{"formula": "Bi2O2Te", "sg": "I4/mmm, No. 139", "xc": "r2SCAN", "lowest optical phonon at the zone centre (negative if imaginary) [cm⁻¹]": 20.51}
{"formula": "A15 V3Pt", "sg": "Pm-3n, No. 223", "case": "+1.5% strain along the [110] axis, no transverse cell relaxation", "xc": "MEAM (force field)", "lowest optical phonon at the zone centre (negative if imaginary) [cm⁻¹]": 99.45}
{"formula": "MgAs2O6", "sg": "P-31m, No. 162", "xc": "SevenNet-l3i5 (machine-learned potential)", "lowest optical phonon at the zone centre (negative if imaginary) [cm⁻¹]": 168.0}
{"formula": "MgHg3RhNi", "sg": "C2/m", "xc": "HSE06", "lowest optical phonon at the zone centre (negative if imaginary) [cm⁻¹]": 29.91}